Q: What does r²SCAN give for Zr2Ni2Zn [P4/mbm]?
A: The unit cell volume (Z = 2) is 160.2 Å³.

Q: What does r²SCAN give for ScMgGe [P-62m, No. 189]?
A: The unit cell volume (Z = 3) is 176.6 Å³.

Q: What does r²SCAN give for AuSbOS [P21]?
A: The unit cell volume is 384.5 Å³, the number of formula units Z is 4 and the volume per atom is 24.03 Å³.

Task: estimate the r²SCAN result for Ti3VZn4 [Pmmm].
Answer: unit cell volume (Z = 1) 119.9 Å³